DFT results

triclinic ZnHgGe$_2$P$_2$As$_2$ (P1) | HSE06 | excess enthalpy over a mechanical mixture of Cc ZnGePAs and Cc HgGePAs 3.926 meV atom⁻¹